Computed values

r2SCAN+rVV10 predicts that CsHfOF3 in P-62m, hexagonal has a unit cell volume (Z = 3) of 333.9 Å³ and a volume per atom of 18.55 Å³.

B1WC predicts that KCuF6 in R-3 has a unit cell volume (hexagonal axes, Z = 3) of 338.8 Å³ and a volume per atom of 14.12 Å³.

PET-OMat-S (machine-learned potential) predicts that Cu2AuGa intermetallic in Fm-3m, cubic has a unit cell volume of 229.6 Å³, a number of formula units Z of 4 and a volume per atom of 14.35 Å³.

MACE-MPA-0 (machine-learned potential) gives AuCu3-type LuGa3 a unit cell volume of 74.56 Å³ and a number of atoms in the cell of 4.

GGA-PBEsol predicts that LaBiAl2O6 (lanthanum bismuth aluminum oxide) in R3, rhombohedral has a unit cell volume (hexagonal axes, Z = 3) of 325.2 Å³.

PET-OMat-S (machine-learned potential) predicts that Y4AgAl3 intermetallic in Pmm2, orthorhombic has a unit cell volume (8 atoms) of 197.9 Å³.

PET-OMat-S (machine-learned potential) gives In2Ga2AlAs5 in R3m a unit cell volume (hexagonal axes) of 781.9 Å³ and a number of formula units Z of 3.

r²SCAN predicts that Sn2GeSe3 in C2/c has a unit cell volume (24 atoms) of 615.6 Å³.

r2SCAN+rVV10 gives Na2CdSnS4 (sodium cadmium tin sulfide) in I-4, tetragonal a unit cell volume of 412.6 Å³, a number of formula units Z of 2 and a volume per atom of 25.79 Å³.

GGA-PBEsol gives Zn3MoN4 in Pmn21 a unit cell volume (Z = 2) of 191.2 Å³.

r²SCAN gives Np2Ni21B6 (neptunium nickel boride) in Fm-3m, cubic a unit cell volume (116 atoms) of 1187 Å³.

GGA-PBEsol gives TeS in P1, triclinic a unit cell volume of 155.1 Å³ and a number of atoms in the cell of 6.